Simulation summary

[GGA-PBEsol] MgZn6O7 (Imm2, orthorhombic): cell volume = 329.8 Å³, number of formula units Z = 2
[GGA-PBE] Lu3ZrN4 (Pm-3m, cubic): cell volume V (Z = 1) = 104.5 Å³